When Tl2Ba2CaCu2O8 (Tl2212, I4/mmm, Z = 2) is measured, the unit-cell volume is 434.6 Å³.